Calculated properties

1. monoclinic Na5O6Pu (C2/m, #12), neutral O vacancy (site 1 of 2), 36-atom supercell, referenced to the pure elements: MACE-MPA-0 (machine-learned potential) energy of formation 2.90 eV
2. Nb3Se2, neutral Se vacancy in a sheet, supercell of 45 atoms, under niobium-rich conditions: DFT-HSE06 (remark: doubtful: it includes the strain energy of another functional's geometry) energy of formation 0.88 eV